We ran DFT-PBEsol on Al3Ni2La [P6/mmm, no. 191] and found that its conventional cell volume is 99.22 Å³ and its number of atoms in the cell is 6.